Computed values

| formula | symmetry | theory | result |
|---|---|---|---|
| Bi$_{4}$S$_{2}$SeTe$_{3}$ | Imm2 | r²SCAN | unit cell volume 622.6 Å³; number of formula units Z 2 |
| ScInTe$_{2}$ | R$\bar{3}$m | r²SCAN | unit cell volume (hexagonal axes) 371.0 Å³; number of atoms in the cell 12 |
| magnesium fluorozirconate | R$\bar{3}$ | r²SCAN | unit cell volume (hexagonal axes) 365.8 Å³; number of atoms in the cell 24; volume per atom 15.24 Å³ |
| hexagonal ZnPt$_{3}$SrB | #191 | r²SCAN | unit cell volume 196.3 Å³; number of formula units Z 2 |
| europium(III) tungstate | C2/c | PBE0 | unit cell volume (68 atoms) 958.8 Å³ |
| WRu2Ir | P4/mmm | BEEF-vdW | unit cell volume 58.30 Å³; number of formula units Z 1; volume per atom 14.57 Å³ |
| SbAl$_{4}$PAs$_{4}$ | Imm2 | GFN1-xTB (tight binding) | unit cell volume 459.0 Å³; number of formula units Z 2 |
| Y2CuO2Cl3 | P21/m | r²SCAN+rVV10 | unit cell volume 312.5 Å³; number of formula units Z 2 |
| AuCu$_{2}$Sn | Amm2 | PW91 | unit cell volume (16 atoms) 268.3 Å³ |
| NbBi | I4$_{1}$md | PBE | unit cell volume 186.2 Å³; number of atoms in the cell 8; volume per atom 23.27 Å³ |
| Cs$_{2}$SrZnBr$_{6}$ | Fm$\bar{3}$m | CAM-B3LYP | unit cell volume (40 atoms) 1448 Å³ |
| TiB$_{4}$ | Immm | PET-OMat-S (machine-learned potential) | unit cell volume (10 atoms) 85.65 Å³ |
| Pa$_{2}$Pt | Fmmm | r²SCAN | unit cell volume (Z = 8) 545.3 Å³ |
| YNi4Al | F-43m | r²SCAN | unit cell volume (24 atoms) 323.3 Å³; volume per atom 13.47 Å³ |
| scandium orthoaluminate | R3c | PBE | unit cell volume (hexagonal axes) 302.0 Å³; number of formula units Z 6 |
| tetragonal CaTiO3 | I4/mcm | SevenNet-l3i5 (machine-learned potential) | unit cell volume 230.1 Å³; number of formula units Z 4 |
| In$_{3}$AsP$_{2}$ | Cc | r²SCAN+rVV10 | unit cell volume (Z = 4) 631.7 Å³ |
| Co$_{2}$NiAl$_{2}$ | I4/mmm | r²SCAN | unit cell volume (10 atoms) 116.5 Å³ |
| Ba$_{2}$Mn(BO$_{3}$)$_{2}$ | C2/m | r²SCAN+U | unit cell volume (22 atoms) 286.2 Å³ |
| LaAg$_{5}$ | F$\bar{4}$3m | r²SCAN | unit cell volume (24 atoms) 491.3 Å³; volume per atom 20.47 Å³ |
| WCu$_{5}$ | P$\bar{6}$2m | LDA | unit cell volume 70.71 Å³; number of atoms in the cell 6 |
| HoCoGa$_{3}$Ge | I4/mmm | r²SCAN+rVV10 | unit cell volume (24 atoms) 393.8 Å³ |
| B11 ZrAg | P4/nmm | optB86b-vdW | unit cell volume (4 atoms) 79.00 Å³ |
| antiperovskite Mg$_{3}$AsN | - | r²SCAN | unit cell volume 74.30 Å³; number of atoms in the cell 5 |